Simulation summary

r2SCAN+rVV10 predicts that C<sub>8</sub>H<sub>14</sub>CuN<sub>4</sub>O<sub>6</sub> [P2<sub>1</sub>, monoclinic] has an elastic stiffness constant C<sub>11</sub> of 46.3 GPa, an elastic stiffness constant C<sub>12</sub> of 13.9 GPa, an elastic stiffness constant C<sub>13</sub> of 24.1 GPa, an elastic stiffness constant C<sub>22</sub> of 35.9 GPa, an elastic stiffness constant C<sub>23</sub> of 15.5 GPa and an elastic stiffness constant C<sub>33</sub> of 35.7 GPa.